DFT results

1. GdPd6In (space group Fm-3m): DFT-r2SCAN conventional cell volume 533.1 Å³, number of atoms in the cell 32, volume per atom 16.66 Å³
2. orthorhombic cesium bromide (CsBr) (space group Cmcm, #63): DFT-PBE cell volume (Z = 4) 368.8 Å³
3. trigonal HfSi₂CGe₂ (space group P3m1, #156): DFT-PBE volume of the conventional unit cell (Z = 1) 99.92 Å³
4. monoclinic NaLiAs₂Se₄ (space group Cm, #8): PET-OMat-S (machine-learned potential) cell volume 389.3 Å³, number of formula units Z 2
5. tetragonal Mg₆N₂PSb (space group P4/mmm, #123): PET-OMat-S (machine-learned potential) unit cell volume (Z = 1) 157.3 Å³
6. Sn2Si5Ge (space group Pm): PET-OMAD-S (machine-learned potential) unit cell volume 189.0 Å³, number of formula units Z 1
7. trigonal ZrSSe (space group P3m1, #156): PBE+D3(BJ) unit-cell volume 69.27 Å³, number of atoms in the cell 3
8. tetragonal Ta₄ON (space group I4̄m2, #119): MS0 conventional cell volume 156.0 Å³, number of atoms in the cell 12
9. tetragonal Be₈SiAs₄ (space group I4̄m2, #119): DFT-r2SCAN unit-cell volume 368.4 Å³, number of atoms in the cell 26
10. tetragonal TaVS₅ (space group I4mm, #107): DFT (LDA) cell volume 423.6 Å³, number of formula units Z 2, volume per atom 30.25 Å³
11. tetragonal Zr₂TiO₆ (space group I4/mmm, #139): SevenNet-l3i5 (machine-learned potential) unit cell volume 193.5 Å³, number of atoms in the cell 18
12. triclinic Li₃RhO₃ (space group P1̄, #2): DFT-r2SCAN unit-cell volume (Z = 4) 247.2 Å³
13. ReMnPt4Ga2 (space group R-3m): DFT-r2SCAN (remark: doubtful) cell volume V (hexagonal axes, Z = 3) 364.0 Å³, volume per atom 15.17 Å³
14. monoclinic Al₂Ga₂N₂PAs (space group Pm, #6): DFT-r2SCAN volume of the unit cell 124.7 Å³, number of atoms in the cell 8
15. monoclinic GeSi₂O₆ (space group C2, #5): DFT-PBE conventional cell volume (18 atoms) 245.8 Å³
16. trigonal GaSc₂N₃ (space group P3m1, #156): DFT-PBEsol unit cell volume (12 atoms) 149.3 Å³, volume per atom 12.45 Å³
17. monoclinic Cr(Se₂O₅)(SeO₄) (space group Cc, #9): DFT-r2SCAN unit cell volume (Z = 4) 763.4 Å³
18. hexagonal Hf₄SnC₃ (space group P6₃/mmc, #194): DFT-r2SCAN cell volume (16 atoms) 238.6 Å³, volume per atom 14.91 Å³
19. rhombohedral Cr₂Co₃Sn₂ (space group R3m, #160): CHGNet 0.3.0 (machine-learned potential) unit cell volume (hexagonal axes, 21 atoms) 308.0 Å³
20. cubic W₃Te (space group Pm3̄n, #223): DFT (LDA) volume of the conventional unit cell (Z = 2) 130.7 Å³
21. Sn4As3 (space group R-3m): LAK unit cell volume (hexagonal axes) 593.2 Å³, number of formula units Z 3, volume per atom 28.25 Å³
22. cubic VCu (space group Pm3̄m, #221): PET-OMat-S (machine-learned potential) unit cell volume 25.99 Å³, number of formula units Z 1
23. orthorhombic Na₂AgBi (space group Cmcm, #63): r2SCAN+rVV10 unit cell volume (16 atoms) 428.5 Å³
24. monoclinic NaCr₂S₄ (space group C2/m, #12): DFT-PBE cell volume 270.5 Å³, number of atoms in the cell 14, volume per atom 19.32 Å³